## tetragonal Nb2Ir2GaBi (space group No. 122)
vdW-DF2 results
cell volume V: 516.0 Å³
number of formula units Z: 4

## Au4Zn (space group R-3m)
MACE-MPA-0 (machine-learned potential) results
cell volume V (hexagonal axes, 15 atoms): 262.8 Å³
volume per atom: 17.52 Å³

## ZrNb2C3 (space group C2/m)
r²SCAN results
cell volume V: 283.0 Å³
number of atoms in the cell: 24

## cubic ordered CaSi0.5Ge0.5O3 (space group No. 225)
r²SCAN results
cell volume V (40 atoms): 389.1 Å³
volume per atom: 9.729 Å³

## CrRu2 (space group Cmcm)
r²SCAN results
cell volume V: 159.1 Å³
number of atoms in the cell: 12
volume per atom: 13.26 Å³

## Cu2CdSnS2Se2 (space group C2)
GGA-PBEsol results
cell volume V: 715.3 Å³
number of atoms in the cell: 32

## WC-type HfS (space group P-6m2)
r²SCAN results
cell volume V: 34.24 Å³
number of atoms in the cell: 2

## hexagonal ZrRu3Si2 (space group No. 191)
HISS results
cell volume V (6 atoms): 89.08 Å³

## monoclinic In2V3Cl8 (space group No. 12)
r2SCAN+rVV10 results
cell volume V (Z = 2): 679.9 Å³

## tetragonal Zr2Ir (space group No. 139)
AM05 results
cell volume V (6 atoms): 112.5 Å³
volume per atom: 18.74 Å³

## tetragonal Ta4HfW5 (space group No. 123)
r2SCAN+rVV10 results
cell volume V (Z = 1): 169.4 Å³

## hexagonal MgLaPd (space group No. 189)
optPBE-vdW results
cell volume V (Z = 3): 218.9 Å³

## monoclinic LaNbSe4 (space group No. 15)
r2SCAN+rVV10 results
cell volume V: 635.5 Å³
number of formula units Z: 4
volume per atom: 26.48 Å³

## rhombohedral Ca2Rh3P (space group No. 166)
r²SCAN results
cell volume V (hexagonal axes, 18 atoms): 300.6 Å³
volume per atom: 16.70 Å³

## TaO2 (space group Fm-3m)
r²SCAN results
cell volume V (Z = 4): 123.6 Å³

## Co3Pt2Pd2 (space group I4/mmm)
r²SCAN results
cell volume V: 187.6 Å³
number of formula units Z: 2

## orthorhombic Dy3GaO6 (space group No. 36)
GGA-PBE results
cell volume V: 541.6 Å³
number of formula units Z: 4

## orthorhombic RhPtB (space group No. 43)
r²SCAN results
cell volume V: 587.5 Å³
number of atoms in the cell: 48

## CuBTeSe (space group Cc)
HSE results
cell volume V: 308.0 Å³
number of atoms in the cell: 16

## tetragonal SnMgS2 (space group No. 99)
rev-vdW-DF2 results
cell volume V: 97.68 Å³
number of atoms in the cell: 4

## monoclinic Cr3Se4
PET-OMat-S (machine-learned potential) results
cell volume V (Z = 2): 281.0 Å³

## triclinic AgBiP2S6 (space group No. 2)
r2SCAN+rVV10 results
cell volume V: 438.2 Å³
number of formula units Z: 2

## cubic Ta (space group No. 229)
r²SCAN results
cell volume V (2 atoms): 36.20 Å³

## wurtzite MgTe
r2SCAN+D3(BJ)-ATM results
cell volume V: 133.3 Å³
number of atoms in the cell: 4

## Co2(BO3)(CO3) (space group P-1)
r²SCAN results
cell volume V: 175.6 Å³
number of atoms in the cell: 20
volume per atom: 8.780 Å³

## orthorhombic TaMo2N (space group No. 65)
r²SCAN results
cell volume V (8 atoms): 110.8 Å³

## rhombohedral AgNaF2 (space group No. 166)
PET-MAD-S 1.6 (machine-learned potential) results
cell volume V (hexagonal axes, 12 atoms): 159.8 Å³
volume per atom: 13.32 Å³

## cubic AgTlGeF6 (space group No. 216)
LDA results
cell volume V (Z = 4): 569.3 Å³
volume per atom: 15.81 Å³

## Ti3Te4 (space group R-3m)
r2SCAN+rVV10 results
cell volume V (hexagonal axes, Z = 3): 543.8 Å³

## anti-Ruddlesden–Popper Ba4As2O (space group I4/mmm)
r2SCAN+rVV10 results
cell volume V (14 atoms): 454.4 Å³

## orthorhombic AlB3P4 (space group No. 25)
LDA results
cell volume V (Z = 1): 136.1 Å³

## K3Nb(O2)4 (space group I-42m)
r²SCAN results
cell volume V: 359.8 Å³
number of atoms in the cell: 24
volume per atom: 14.99 Å³